Simulation summary

Crystal, Symmetry, Case, Method, Remark, Result
NaLiS, P4/nmm, -, HSE, -, calculated minimum vertical gap between the valence and conduction bands 4.23 eV
AlGa3N2SbP, Cm, -, PET-OMat-S (machine-learned potential), doubtful: the cell and its end members may not have kept one structure, ΔH_mix relative to Ga3AlN2P2 (Cmm2) and Ga3AlN2Sb2 (Cmm2) 86.53 meV per atom
ZrYAs2, R-3m, -, r²SCAN, -, ωp 4.61 eV; Fermi velocity vF (rms) 6.35 ×10⁵ m/s; λ × ρ0 15.7 ×10⁻¹⁶ Ω m²; minimum plasma frequency 4.45 eV; largest principal plasma frequency 4.69 eV; ρλ product along the best axis 15.2 ×10⁻¹⁶ Ω m²
double perovskite Ba2YSbO6, Fm-3m, +6.75% shear strain between [110] and [001], HSE, -, avg. NN distance rNN 2.186 angstrom; minimum distance from Y to its nearest neighbors 2.222 angstrom; longest Y bond length in the first coordination shell 2.222 angstrom
MoNi3Pt12, P4/mmm, -, r²SCAN, -, enthalpy of formation -0.14 eV/atom
chalcopyrite MgSiAs2, I-42d, point defect Si_{Mg}, r2SCAN with HSE06 band edges, -, full width at half maximum of the emission band at 300 K for hole capture at charge +1 0.33 eV
VAlO4, P-1, at 600 kelvin, r²SCAN, -, κL ∥ a (within one 100 nm grain) 3.6 W/mK; lattice thermal conductivity along the b axis within a single 100 nm grain 3.3 W/mK; lattice thermal conductivity κL of an individual 100 nm crystallite along the c axis 2.9 W/mK
Al6C3N2, R-3m, -, HSE06 with spin–orbit coupling, -, ni at 300 K 5.4e+16 cm⁻³; ni at 600 K 5.1e+18 cm⁻³; ni at 900 K 2.7e+19 cm⁻³
Sn3Ca9O2, P-3m1, -, r²SCAN, -, "bulk-to-shear modulus ratio 1.13; longitudinal wave speed cL 5.45 km s⁻¹; transverse acoustic velocity 3.47 km s⁻¹; Debye velocity 3.82 km s⁻¹; Debye temperature TD 389 K; κph,min 0.81 W/mK"
CoCr3P4, Pm, -, r²SCAN, -, ωp 1.74 eV; Fermi velocity vF (rms) 1.83 ×10⁵ m/s; λ × ρ0 33.2 ×10⁻¹⁶ Ω m²; minimum plasma frequency 1.59 eV; largest principal plasma frequency 1.88 eV; ρλ product along the best axis 28.9 ×10⁻¹⁶ Ω m²
SnSe (100) [Pnma]/BaMg2Sb2 (0001) [P-3m1] stack, -, -, r2SCAN+rVV10 with HSE06 band edges, -, valence band offset ΔEv (positive if lower in the substrate) -0.551 eV; conduction band offset ΔEc (positive if lower in the substrate) -0.734 eV
CdHgSeS, R3m, point defect Va_{S}, DD-RSH-CAM, further charges may be stable, E(2+/0) - E_VBM 0.76 eV; E_CBM - E(2+/0) 0.16 eV